Formula, Space group, Method, Remark, Result
In2SbAs, "P-4m2, tetragonal", r²SCAN, -, conventional cell volume 127.1 Å³; number of formula units Z 1; volume per atom 31.78 Å³
Fe2Pt, R32, MACE-MPA-0 (machine-learned potential), -, conventional cell volume (hexagonal axes) 244.4 Å³; number of atoms in the cell 18
La2Pd2Si3Ge, "Amm2, orthorhombic", PET-OMat-S (machine-learned potential), -, conventional cell volume 322.6 Å³; number of atoms in the cell 16
Fe-Co-Pd compound Fe5Co2Pd, "I-4m2, tetragonal", GGA-PBEsol, -, conventional cell volume 187.2 Å³; number of atoms in the cell 16; volume per atom 11.70 Å³
CaCrP2O7, "P-1, triclinic", HSE, -, conventional cell volume 273.5 Å³; number of atoms in the cell 22
wurtzite GaSb, "P63mc, hexagonal", PET-OMAD-S (machine-learned potential), -, conventional cell volume 114.0 Å³; number of atoms in the cell 4
Hf3SiO8, "P-43m, cubic", r²SCAN, -, conventional cell volume 123.5 Å³; number of formula units Z 1
La2YIn3Se5S, "P1, triclinic", GGA-PBEsol, -, conventional cell volume (12 atoms) 345.3 Å³
CuAu-ordered Ga2AsSb, P-4m2, GGA-PBE, -, conventional cell volume (4 atoms) 107.2 Å³
MnCo7, P4/mmm, GGA-PBEsol, -, conventional cell volume (Z = 1) 83.28 Å³; volume per atom 10.41 Å³
Ti-Ta-Sn compound Ti3TaSn2, "P-3m1, trigonal", r²SCAN, -, conventional cell volume 109.1 Å³; number of formula units Z 1
cubic GeTe, Fm-3m, SCAN, -, conventional cell volume 207.9 Å³; number of atoms in the cell 8
Mg-Ag-Zn compound Mg17AgZn11, "Cm, monoclinic", r²SCAN, -, conventional cell volume 1058 Å³; number of formula units Z 2
lanthanum aluminum oxide (La3AlO6), "Cmc21, orthorhombic", r²SCAN, -, conventional cell volume 622.0 Å³; number of formula units Z 4
chromium vanadium fluoride (CrVF7), "Imma, orthorhombic", r²SCAN+U+rVV10, -, conventional cell volume 474.1 Å³; number of atoms in the cell 36
FePd2S2, Ibam, GGA-PBEsol, -, conventional cell volume 275.0 Å³; number of atoms in the cell 20
francium cesium hydride (Fr2CsH3), "P-3m1, trigonal", r²SCAN, -, conventional cell volume 202.8 Å³; number of formula units Z 1
zinc titanium nitride (ZnTiN2), "P3m1, trigonal", PET-OMat-S+D3(BJ) (machine-learned potential), -, conventional cell volume (Z = 1) 42.34 Å³
ZrTi3S5O3, "Amm2, orthorhombic", GGA-PBEsol, -, conventional cell volume 408.7 Å³; number of formula units Z 2
calcium silver zinc phosphide (Ca3Ag2Zn2P4), "P-3m1, trigonal", r²SCAN, -, conventional cell volume 222.6 Å³; number of atoms in the cell 11
niobium germanide (NbGe), "P213, cubic", GGA-PBEsol, -, conventional cell volume 132.6 Å³; number of atoms in the cell 8
Si4SnGe3, "P-43m, cubic", GFN1-xTB (tight binding), -, conventional cell volume 191.8 Å³; number of formula units Z 1; volume per atom 23.98 Å³
lead tin chloride (PbSnCl4), "C2/m, monoclinic", rev-vdW-DF2, -, conventional cell volume (Z = 2) 355.7 Å³
manganese rhodium boride (Mn2RhB2), "Cmmm, orthorhombic", SevenNet-0 (machine-learned potential), doubtful: it relaxed to a cell whose proportions differ from the given one's by over 8%, conventional cell volume 99.56 Å³; number of atoms in the cell 10